DFT results

crystal; space group; theory; Fermi-level density of states [per eV per atom]
monoclinic Sc4GeSbTe2; P2/m; r2SCAN meta-GGA; 0.32
hexagonal Ba5Al5Sn; P-6m2; r2SCAN meta-GGA; 0.32
LaZrTaN3; P21/m; r2SCAN meta-GGA; 0.29
orthorhombic TaW3; Cmcm; r2SCAN meta-GGA; 0.33
tetragonal YPd4Ga8; I4/mmm; r2SCAN meta-GGA; 0.27
tetragonal BaIrGe3; I4mm; r2SCAN meta-GGA; 0.34
orthorhombic Ba2RhPtIn6; Immm; r2SCAN meta-GGA; 0.34
monoclinic Ti2Mo4Sn3C3; C2/c; r2SCAN meta-GGA; 0.60